First-principles data

| Crystal | Symmetry | System | Method | Remark | Result |
|---|---|---|---|---|---|
| diyttrium trisulfide | Pnma, #62 | temperature: 300 K | r²SCAN | - | lattice contribution to the thermal conductivity along a within one grain of size 100 nm 2.3 W/mK; intragranular κ_lat along the b axis (grain size 100 nm) 3.7 W/mK; κL along c in a single 100 nm grain 2.3 W/mK |
| N1 Yb1 Zn1 | P4/nmm, #129 | - | r²SCAN | - | density of states at the Fermi level with spin-orbit coupling 1.24 per eV per atom |
| C4H2KN3O | P21/c, #14 | - | r²SCAN+rVV10 | - | effective mass of electrons in the layer plane 6.0 m₀; conduction-band density-of-states effective mass 9.4 m₀; conduction band effective density of states Nc at 300 K 7.2e+20 per cm³; energy offset of the second conduction band from the first 0.00 eV; mh 35 m₀; hole eff. mass (in-plane) 26 m₀ |
| Al2 Ba3 Zn2 | Pbcm, #57 | - | r²SCAN | - | average Ba Bader charge 1.03 e; average Zn Bader charge -0.82 e; average Al Bader charge -0.73 e |
| Ag2 Ge1 Se1 Te2 | Cmc21, #36 | - | r²SCAN+rVV10 | without LO-TO splitting | highest phonon wavenumber at q = 0 (without LO–TO splitting) 244 cm-1 |
| Sc3RhPtGa3Ge | P-6 | - | r²SCAN | - | Vzz at the Sc nucleus -1.03 ×10²¹ V/m²; Sc quadrupolar asymmetry parameter ηQ 0.63; unsigned quadrupole coupling constant (QCC) of Sc 5.45 MHz; highest pure quadrupole resonance frequency of scandium 1.12 MHz; Vzz at the Rh nucleus 5.51 ×10²¹ V/m²; Rh quadrupolar asymmetry parameter ηQ 0.00 |
| TiHfZr2 | Cmmm | - | r²SCAN | - | density of states within about 0.2 eV of the Fermi energy 1.497 states/eV per atom; average band velocity magnitude at EF 3.951 10⁵ m/s; ħω_p (directional average) 5.747 eV; directionally averaged resistivity–mean free path product 6.576 10⁻¹⁶ Ω m² |
| Cr1 Ge1 Hf1 | P-62m, #189 | - | r²SCAN | - | E_form -0.48 eV/atom |
| Na5Nd4Si4O16F | I-4 | F on O's site, site 8g at 0.2 0.77 0.05 | r²SCAN with HSE06 band edges | - | emission FWHM at 300 K for hole capture in charge state -1 0.82 eV |
| ordered Ba1.5Sr1.5Ge2 | Amm2, #38 | - | r²SCAN | - | 5p-projected electron count per Ba site in the occupied bands 6.0; mean energy of the filled barium 5p states measured from the Fermi level -13.72 eV; 4s-projected electron count per Ge site in the occupied bands 1.7; mean energy of the filled germanium 4s states measured from the Fermi level -7.51 eV; 4p-projected electron count per Ge site in the occupied bands 3.8; mean energy of the filled germanium 4p states measured from the Fermi level -1.31 eV |
| Al2 La1 Y4 | R-3m, #166 | (10-11) slab, 9.0-Å-thick slab | HISS | doubtful: it includes the strain energy of another functional's geometry | E_surf 1.20 J m-2 |
| vanadium aluminium carbide | R3m, #160 | - | r²SCAN | - | critical temperature Tc (Coulomb pseudopotential μ* = 0.10) 1.2 K; critical temperature Tc (Coulomb pseudopotential μ* = 0.16) 0.15 K |
| Sb3AsSe6 | P21/m | (001) surface, ending in Se over Sb and Se | r²SCAN+rVV10 | - | mean surface energy γ 0.22 J m-2; directionally averaged mean tensile surface stress f 0.2 N/m |
| RbLi2PuCl6 | R-3 | - | r²SCAN+rVV10 | - | energy above hull (E_hull) 60 meV per atom; cohesion energy 3.84 eV/atom; crystallographic density Dx 3.14 g/cm^3; DFT+SOC formation energy -2.270 eV/atom |
| Ca6 Cu1 Ga5 | Cmmm, #65 | - | r²SCAN | metallic, and in good metals electrons carry most of the heat | K/G 1.91; vl 4.36 km/s; speed of sound (transverse waves) 2.42 km/s; mean sound speed 2.70 km/s; Debye temperature TD 279 K; minimum lattice thermal conductivity κ_min 0.62 W/mK |
| NaF(100) [Fm-3m] on top of Rb2CaH4(001) [I4/mmm] | - | - | r²SCAN+rVV10 | - | work of separation (WoS) 0.248 J m-2; minimum distance across the interface d_min 2.41 Å; interface dipole 0.351 eV |